Calculated properties

formula & space group & method & result \\
\hline
Mg$_{2}$CdO$_{3}$ & No. 71 & MACE-MPA-0 (machine-learned potential) & cell volume V 151.5 Å³; number of atoms in the cell 12; volume per atom 12.62 Å³ \\
Ti$_{2}$MnTe$_{6}$ & No. 12 & r2SCAN+rVV10 & cell volume V 489.4 Å³; number of formula units Z 2; volume per atom 27.19 Å³ \\
Ca$_{3}$PCl$_{3}$ & No. 221 & r2SCAN+rVV10 & cell volume V 180.8 Å³; number of formula units Z 1 \\
HfZrN$_{2}$ & No. 10 & PET-OMat-S (machine-learned potential) & cell volume V 142.8 Å³; number of atoms in the cell 12 \\
avogadrite (potassium tetrafluoroborate) & No. 62 & DFT-r2SCAN & cell volume V (Z = 4) 322.1 Å³ \\
TiV$_{3}$ & No. 129 & vdW-DF3-opt2 & cell volume V 112.1 Å³; number of formula units Z 2 \\
Nb$_{2}$CSi & No. 25 & DFT-r2SCAN & cell volume V 58.30 Å³; number of formula units Z 1; volume per atom 14.57 Å³ \\
W3Mo5 & C2 & DFT-PBEsol & cell volume V 247.4 Å³; number of atoms in the cell 16 \\
lead & No. 141 & DFT-r2SCAN & cell volume V 127.6 Å³; number of atoms in the cell 4 \\
GeC$_{3}$ & No. 115 & DFT-PBE & cell volume V (Z = 1) 34.83 Å³ \\
Zn6SSe5 & P3m1 & r2SCAN+D3(BJ) & cell volume V 262.2 Å³; number of atoms in the cell 12; volume per atom 21.85 Å³ \\
Pt$_{3}$Bi$_{2}$ & No. 164 & DFT-PBEsol & cell volume V 112.6 Å³; number of formula units Z 1 \\
SrIrZn & No. 187 & AM05 & cell volume V 67.14 Å³; number of formula units Z 1 \\
LaPtPdAu & No. 47 & vdW-DF3-opt1 & cell volume V 76.67 Å³; number of atoms in the cell 4 \\
LuNiC2 & P4/nmm & PET-OMat-S (machine-learned potential) & cell volume V (8 atoms) 88.12 Å³; volume per atom 11.02 Å³ \\
PbGeP$_{2}$ & No. 122 & DFT (LDA) & cell volume V 356.0 Å³; number of atoms in the cell 16; volume per atom 22.25 Å³ \\